With r²SCAN+rVV10, we obtain for TlAsTe2 (R-3m) a magnetic moment per atom of 0.00 μ_B/atom.
Calculations on BaAl2H2 (P-3m1) with r²SCAN yield a magnetic moment per atom of 0.00 μ_B/atom.
Calculations on KFe2(PO4)2 (R-3, No. 148) with r²SCAN yield a magnetic moment per atom of 0.00 μ_B/atom.
Calculations on Rb8Fe2Au7As2 (I4/mmm, No. 139) with r²SCAN yield a magnetic moment per atom of 0.00 μ_B/atom.
Calculations on NaPtZn (P4/nmm) with r²SCAN yield a magnetic moment per atom of 0.00 μ_B/atom.
Calculations on S-phase MgCuAl2 with r²SCAN yield a magnetic moment per atom of 0.00 μ_B/atom.
With r²SCANh, we obtain for LiLuW2O8 (C2, No. 5) a magnetic moment per atom of 0.00 μ_B/atom.
With r²SCAN, we obtain for KCrSe (P4/nmm, No. 129) a magnetic moment per atom of 0.00 μ_B/atom.
Calculations on KTlAl2O4 (R-3, No. 148) with r²SCAN yield a magnetic moment per atom of 0.00 μ_B/atom.
With r²SCAN+D4, we obtain for HgICl (Cmcm, No. 63) a magnetic moment per atom of 0.00 μ_B/atom.
Calculations on Ba3SnN (P4/mmm, No. 123) with GGA-PBE yield a magnetic moment per atom of 0.08 μ_B/atom.
With r²SCAN+rVV10, we obtain for ThGeOTe2 (P4/nmm, No. 129) a magnetic moment per atom of 0.00 μ_B/atom.
With r²SCAN, we obtain for Li3SmBi2 (P-3m1, No. 164) (remark: 4f moments left out) a magnetic moment per atom of 0.00 μ_B/atom.
Calculations on PbTa2Te4 (R-3m, No. 166) with r²SCAN+rVV10 yield a magnetic moment per atom of 0.00 μ_B/atom.
With r²SCAN, we obtain for LaMnH3 (P4/mmm, No. 123) a magnetic moment per atom of 0.00 μ_B/atom.
With r²SCAN, we obtain for NaGeO(PO4) (Pna21) a magnetic moment per atom of 0.00 μ_B/atom.
Calculations on Ni2BeSi (Fm-3m, No. 225) with GGA-PBE yield a magnetic moment per atom of 0.00 μ_B/atom.
Calculations on BaPtSb (P63/mmc, No. 194) with r²SCAN+rVV10 yield a magnetic moment per atom of 0.00 μ_B/atom.
With r²SCAN, we obtain for RbCaAlF6 (Imma, No. 74) a magnetic moment per atom of 0.00 μ_B/atom.
Calculations on Cu2FeInF7 (Imma, No. 74) with r²SCAN yield a magnetic moment per atom of 0.00 μ_B/atom.
Calculations on PdH (F-43m, No. 216) with GGA-PBEsol yield a magnetic moment per atom of 0.00 μ_B/atom.
With HSE06+D3, we obtain for WO2 (P63/mmc) a magnetic moment per atom of 0.00 μ_B/atom.
Calculations on Na3VO3S (R3c) with r²SCAN yield a magnetic moment per atom of 0.00 μ_B/atom.
Calculations on Hg3ScOF7 (P3m1) with r²SCAN+D4 yield a magnetic moment per atom of 0.00 μ_B/atom.
With r²SCAN, we obtain for calcite-type CdCO3 a magnetic moment per atom of 0.00 μ_B/atom.
With r²SCAN, we obtain for CsBi2F7 (C2/m, No. 12) a magnetic moment per atom of 0.00 μ_B/atom.
Calculations on Ag2SiSe3 (Cmc21, No. 36) with GGA-PBE yield a magnetic moment per atom of 0.00 μ_B/atom.
With BEEF-vdW, we obtain for SrPr4Pt5 (Cmcm, No. 63) (remark: 4f moments left out) a magnetic moment per atom of 0.00 μ_B/atom.
With r²SCAN+U, we obtain for Na7Fe2O2F9 (C2/m, No. 12) a magnetic moment per atom of 0.00 μ_B/atom.
Calculations on Cs2Cr3S4 (Cm) with r²SCAN yield a magnetic moment per atom of 0.00 μ_B/atom.
Calculations on LiMnPd2O6 (C2/m) with r²SCAN+U (remark: the magnetic order is undecided) yield a magnetic moment per atom of 0.40 μ_B/atom.
With GGA-PBEsol, we obtain for BiSn2Te4 (R-3m, No. 166) a magnetic moment per atom of 0.00 μ_B/atom.